[HSE06, as a correction to r2SCAN+rVV10] cubic InAs (110) [F-43m, #216]: surface ionisation energy by HSE06 at the most stable face = 5.17 eV, surface electron affinity by HSE06 = 4.57 eV; vs measured: surface ionisation energy = 5.31 eV (single crystal, (110) face, 2.5e+15 carriers per cm³, 300 K, photoelectric emission), surface electron affinity = 4.9 eV (single crystal, (110) face, photoelectric threshold minus gap)
[HSE06, as a correction to r2SCAN+rVV10] K₂SnSe₃ (110) [P-1, #2] (remark: about 0.4 eV more on a face of like energy): surface ionisation energy by HSE06 at the most stable face = 5.18 eV, surface electron affinity by HSE06 = 2.51 eV
[HSE06, as a correction to r2SCAN+rVV10] NaInS2 [R-3m], (10-14) surface: surface ionisation energy by HSE06 at the most stable face = 6.03 eV, surface electron affinity by HSE06 = 3.15 eV